1. Rb₂Hg₃Br₈ (C2/m): r2SCAN+rVV10 density of states effective mass for electrons 0.55 mₑ, conduction-band effective DOS at room temperature 1e+19 cm^-3, energy separation between the two lowest conduction bands 0.64 eV, hole effective mass mh* 2.2 mₑ, hole density-of-states effective mass 2.9 mₑ, Nv at room temperature 1.2e+20 cm^-3
2. ZrTa₂N (P4/nmm): r²SCAN unscreened plasma frequency ωp from the r²SCAN functional 4.63 eV, electrical resistivity of a square nanowire 8 nm wide at room temperature (r2SCAN) 41.9 μΩ-cm, phonon-limited resistivity at 77 K from the Ziman formula (r2SCAN) 5.30 μΩ-cm, Drude momentum relaxation time at room temperature calculated with r²SCAN 6.9 fs, temperature coefficient of the phonon-limited resistivity at room temperature in r2SCAN 0.373 % per K, resistivity anisotropy ρ_max/ρ_min (r2SCAN) 1.48